DFT results

Calculations on Bi2CuVO7 (space group P-1) with r²SCAN+U yield a unit cell volume of 300.3 Å³ and a number of formula units Z of 2.
With r2SCAN, we obtain for ScNi₃B₂ (space group P6/mmm) a unit cell volume (6 atoms) of 61.92 Å³.
Calculations on Sr₄Zn₂As₂BiSb (space group Cm) with PBEsol yield a unit cell volume of 591.7 Å³ and a number of formula units Z of 2.
Calculations on hexagonal gallium monotelluride with r²SCAN+D4 yield a unit cell volume of 245.3 Å³, a number of atoms in the cell of 8 and a volume per atom of 30.66 Å³.
With HSE06+D3, we obtain for CuTaS₃ (space group Pnma) a unit cell volume of 374.2 Å³ and a number of atoms in the cell of 20.
Calculations on VPtAl (space group F-43m) with PBEsol yield a unit cell volume of 198.2 Å³, a number of formula units Z of 4 and a volume per atom of 16.51 Å³.
With PBEsol, we obtain for Sn6CO (space group P312) a unit cell volume of 170.2 Å³ and a number of atoms in the cell of 8.
With r²SCAN+rVV10, we obtain for Nb2PdTe6 (space group C2/m) a unit cell volume (Z = 2) of 491.6 Å³.
With r²SCAN+rVV10, we obtain for Tl2CN2 (space group P-1) a unit cell volume of 294.3 Å³ and a number of formula units Z of 3.
With r2SCAN, we obtain for CdCO3 (space group R32) a unit cell volume (hexagonal axes) of 175.2 Å³ and a number of formula units Z of 3.
With r2SCAN, we obtain for γ-Si3N4 (space group Fd-3m) a unit cell volume of 462.0 Å³ and a number of formula units Z of 8.
With r2SCAN, we obtain for KBa₃Ir₆O₁₉ (space group R3) a unit cell volume (hexagonal axes, Z = 3) of 1257 Å³.